Compound & Space group & Case & Method & Mean lattice thermal conductivity κL at room temperature (BTE, machine learning potential) [W/m·K] & Lattice thermal conductivity (LTC) along the highest-LTC direction, MLFF-based BTE, 300 K [W/m·K] & Boltzmann-transport lattice thermal conductivity κl along the poorest-conducting direction at room temperature from a machine-learned force field [W/m·K] & Ratio of maximum to minimum directional lattice thermal conductivity at room temperature from the Boltzmann transport equation with a machine learning interatomic potential & Mean lattice contribution to the thermal conductivity at room temperature with all elements monoisotopic (Boltzmann equation, machine-learnt potential) [W/m·K] & Average phonon broadening relative to mode frequency at room temperature from the BTE with a machine-learning force field [%] \\
\hline
GeSi2N2 & Cmc2_1 & temperature: 300 & Boltzmann equation in PET-MAD, on a structure that the potential relaxed and DFT didn't & 36.16 & 47.22 & 23.60 & 2.00 & 39.12 & 0.40 \\
GaGe2SbO8 & Cmmm & temperature: 300 & Boltzmann equation in PET-MAD, on a structure that the potential relaxed and DFT didn't & 29.00 & 35.43 & 23.57 & 1.50 & 29.76 & 0.94 \\
LiFeO2 & R-3m & temperature: 300 & Boltzmann equation in PET-OMat, on a structure that the potential relaxed and DFT didn't & 6.59 & 8.09 & 3.60 & 2.25 & 6.63 & 5.09 \\
LiSrN & P42/mmc & temperature: 300 & Boltzmann equation in PET-MAD, on a structure that the potential relaxed and DFT didn't & 11.33 & 13.08 & 7.82 & 1.67 & 11.53 & 1.90 \\